First-principles data

Q: What does r2SCAN+rVV10, from the Fermi surface give for CoAl6Ge2 [#189]?
A: The average Drude plasma frequency is 4.93 eV.

Task: estimate the r2SCAN+rVV10, from the Fermi surface result for Ag2Sn [#164].
Answer: average Drude plasma frequency 8.00 eV

Task: estimate the r2SCAN, from the Fermi surface result for Hf2Ge [I4/mcm].
Answer: average Drude plasma frequency 3.78 eV

Task: estimate the r2SCAN, from the Fermi surface result for Sc2In3 [#83].
Answer: average Drude plasma frequency 3.22 eV